First-principles data

vdW-DF2 predicts that trigonal HfSn<sub>3</sub>SSe<sub>7</sub> in P3m1 has a unit cell volume (Z = 1) of 347.5 Å³ and a volume per atom of 28.96 Å³. r²SCAN gives TiAuB in Cmcm a unit cell volume of 151.2 Å³ and a number of formula units Z of 4. PET-OMat-S (machine-learned potential) gives orthorhombic Ce<sub>4</sub>Cu<sub>3</sub>PtIn<sub>2</sub> in Amm2 a volume of the conventional unit cell of 456.2 Å³ and a number of atoms in the cell of 20. GGA-PBE predicts that orthorhombic Mo<sub>2</sub>AsP in Pmn2<sub>1</sub> has a unit cell volume of 124.3 Å³, a number of formula units Z of 2 and a volume per atom of 15.53 Å³. PET-OMat-S (machine-learned potential) gives rhombohedral GaSc<sub>4</sub>N<sub>5</sub> in R3m a unit cell volume (hexagonal axes) of 423.4 Å³ and a number of atoms in the cell of 30. r²SCAN predicts that monoclinic TaNbO<sub>5</sub> in Cm has a cell volume V of 195.1 Å³ and a number of formula units Z of 2. r²SCAN predicts that CaY2NS2 in P-3m1 has a unit cell volume of 114.8 Å³ and a number of atoms in the cell of 6. HSE predicts that orthorhombic bismuth oxysulfide in Pnnm has a unit cell volume of 178.9 Å³, a number of formula units Z of 2 and a volume per atom of 17.89 Å³.